Computed values

Zn2CuSr2P3 (P6_3/mmc), conduction-band electrons
functional: r2SCAN+SOC
remark: The undoped crystal's own electrons and holes change the coefficient by 10 μV/K or more up to 10¹⁹ per cm³ at 600 K and up to 10²⁰ at 900 K, and the second set's often at heavier doping and lower temperature too. Those values, of which some even have their sign reversed, hang on the gap, and on giving electrons and holes the same relaxation time. r2SCAN usually makes a gap too narrow. HSE06 gives these bands a gap of 0.81 eV
S (900 K, doping 1e+19 cm⁻³): -88 μV/K
S (900 K, doping 1e+20 cm⁻³): -295 μV/K
S (900 K, doping 1e+21 cm⁻³): -150 μV/K